Calculations on the (100) surface of BaZn5 (Cmcm) (ending in BaZn over Zn) with r2SCAN yield a work function of 2.64 eV. With r2SCAN, we obtain for the ZnV$_3$O$_8$(1-10) surface (P1) (O-terminated, with O and V beneath) a work function of 5.77 eV. Calculations on a slab cut parallel to the (100) plane of SrCo$_2$Ga$_2$ (about 10 Å thick) with LDA yield a work function of 3.33 eV. Calculations on the A15 Nb$_3$Ga(100) surface (Pm-3n) (terminated by half a layer of Nb, with Nb$_2$Ga beneath) with r2SCAN yield a work function of 3.80 eV. With r2SCAN, we obtain for the Mg$_3$Pd$_3$Zn$_2$(114) surface (Immm) a work function of 4.20 eV. Calculations on the L10 NiPt(210) surface with r2SCAN yield a work function of 4.62 eV. With r2SCAN, we obtain for the La$_5$Ru$_3$Al$_2$(211) surface (I2$_1$3) (La-terminated, with LaAl beneath) a work function of 2.83 eV. Calculations on the Au$_3$Ag$_3$Ga(10-11) surface (P6$_3$/m) (7.6 Å film) with HSE06 yield a work function of 4.51 eV. Calculations on the Ni$_5$Ge(100) surface (C2/m) (NiGe-terminated, with 2 Ni beneath) with r2SCAN yield a work function of 4.63 eV. With HISS, we obtain for the HfWTi$_2$O$_8$(100) surface (Cmmm) (9.9 Å film) (remark: doubtful: the cells may differ in a second way, such as a distortion that only some of them made, so their differences needn't come from the stated change) a work function of 4.88 eV. With r2SCAN, we obtain for the HfRuGa(30-32) surface (P-62m) a work function of 4.18 eV. With BLYP, we obtain for a slab cut parallel to the (110) plane of TiRh$_8$ (about 11 Å thick ({100} on the underlying cubic axes), with Pt for the outermost Rh) a work function of 4.95 eV. Calculations on the Ni$_3$Pt$_2$B$_2$(101) surface (C2/m) (no spin) with r2SCAN yield a work function of 5.24 eV. Calculations on the ordered Hf$_{0.25}$Ti$_{0.75}$C(210) surface (Pm-3m) (HfTiC$_2$-terminated, with Ti$_2$C$_2$ beneath) with r2SCAN yield a work function of 3.85 eV. Calculations on the (10-11) surface of Sb3Se4 (R-3m) (ending in Se over Sb, Se and Sb) with r2SCAN+rVV10 yield a work function of 4.45 eV. With r2SCAN, we obtain for the Cu$_8$AlSi$_2$(0001) surface (P-3m1) a work function of 4.19 eV. With r2SCAN, we obtain for the (110) surface of stannite Cu2ZnGeSe4 (I-42m) (ending in Cu2Se2 over ZnGeSe2) a work function of 5.56 eV. Calculations on the ZrPdIn$_2$(110) surface (P4/mmm) (4.5 Å film) with PBEsol yield a work function of 4.24 eV. Calculations on the Zr$_8$Sn(100) surface (I4/mmm) (terminated by half a layer of Zr$_2$Sn, with 3 Zr beneath) with r2SCAN yield a work function of 3.71 eV. With r2SCAN, we obtain for the La$_{21}$Mn$_8$C$_{12}$Bi$_7$(111) surface (Fm-3m) (La-terminated, with Mn beneath) a work function of 2.77 eV. With r2SCAN, we obtain for the La$_3$NiIr$_2$Zn$_3$(10-10) surface (P-62m) (Ir-terminated, with La beneath) a work function of 3.14 eV. With r2SCAN, we obtain for the Mn$_2$AlC(10-11) surface (P6$_3$/mmc) (Al-terminated, with Mn and C beneath) a work function of 4.44 eV. Calculations on the Tb$_5$AgTl$_4$(105) surface (P4/mmm) with r2SCAN yield a work function of 3.65 eV. With PBEsol, we obtain for the RuBe$_4$(150) surface (Cmcm) a work function of 5.07 eV. With HSE12+SOC, we obtain for a slab cut parallel to the (110) plane of Sr$_4$ZnIn (about 8 Å thick, with Ga for the outermost In) a work function of 2.80 eV. With r2SCAN, we obtain for the Co$_3$Se$_4$(20-1) surface (C2/c) a work function of 5.10 eV. Calculations on the WCo$_7$(10-11) surface (P-6m2) (terminated by 2 Co, with 2 Co and WCo beneath) with r2SCAN yield a work function of 4.58 eV. Calculations on the Zr$_2$NiP(111) surface (P2$_1$/m) (no spin) with r2SCAN yield a work function of 3.79 eV. Calculations on the ErMgPd(11-20) surface (P-62m) (terminated by half a layer of Mg, with 2 Mg beneath) with r2SCAN yield a work function of 3.28 eV. With rev-vdW-DF2, we obtain for the Si$_3$C(001) surface (Cmcm) (10.0 Å film) a work function of 4.84 eV. Calculations on the (001) surface of Ba2SrPt (Pnna) (ending in half a plane of Sr over Pt) with r2SCAN yield a work function of 2.46 eV. Calculations on the WNi$_6$Ga(100) surface (P4/mmm) (WNi$_2$Ga-terminated, with 4 Ni beneath) with r2SCAN yield a work function of 4.80 eV.